Simulation summary

Calculations on PbCs$_2$I$_3$Cl in Immm, #71 with r2SCAN+rVV10 yield an electron effective mass along the b axis of 0.076 m0 and an electron effective mass along [100] of 1.1 m0.

Calculations on tetragonal ErCoIn5 in P4/mmm with r2SCAN yield an ε$_2$ at 3 eV excluding the intraband (Drude) term of 18 and an ε$_2$ at 5 eV excluding the intraband (Drude) term of 7.0.

With r2SCAN+U, we obtain for WRb$_3$F$_6$ in P4/mnc, #128 a site-projected magnetic moment of W of 1.51 μ_B.

With r2SCAN, we obtain for Pd$_3$Li$_4$KF$_{12}$ in Im$\bar{3}$, #204 an unscreened Drude plasma energy of 0.45 eV, a lowest plasmon frequency of 0.35 eV, a threshold photon energy ħω_ib for interband absorption of 0.75 eV, a width of the transparent window on the high-energy side of the plasmon of 0.41 eV, a solar absorptance at zero transmittance of 93 % and a daylight transmission at 10 nm thickness of 97 %.

With PBEsol, we obtain for cubic perovskite thallium manganese chloride a magnetic moment of 0.00 μB per atom.

Calculations on strontium orthosilicate in I4/mmm, #139 with PBEsol yield an ε$_s$ of 16.6.

Calculations on $\mathrm{N_{S}}$ in B$_2$CS in I$\bar{4}$2d, #122 (in the growth regime where the defect forms most readily) with r2SCAN with HSE06 band edges yield a defect formation energy at the valence band maximum (q = 0) of 2.59 eV and a defect formation energy at the valence band maximum (q = -1) of 2.66 eV.

Calculations on Hf$_2$ON$_2$ in P1, #1 with HSE06 yield a theoretical E$_g$ (direct) of 3.27 eV, a theoretical band-gap energy (incl. SOC) of 3.11 eV and a theoretical lowest direct energy gap with spin–orbit effects of 3.26 eV.

With HSE06+D3(BJ), we obtain for ZrHfSe$_3$Te in P3m1, #156 (under uniaxial strain of -0.75% in the [1$\bar{1}$00] direction) a min. optical phonon freq. at Γ (imag. as negative) of 29.75 1/cm.

With r2SCAN, we obtain for Ba2Mg(BO3)2 in R-3m (at 300 K) a Λ$_{median}$ of heat-carrying phonons of 9.0 nm, a median speed of heat-carrying phonons of 2.5 km/s and a median phonon scattering time for heat-carrying modes of 3.5 ps.

Calculations on TiGdNaO$_4$ in P4/nmm, #129 with r2SCAN yield a ΔH$_f$ of -3.21 eV atom⁻¹.

Calculations on AuCuK$_2$O$_4$ in Amm2, #38 (using the Rb$_2$CuAuO$_4$ cell parameters) with PBEsol yield a min. optical phonon freq. at Γ (imag. as negative) of 57.38 1/cm.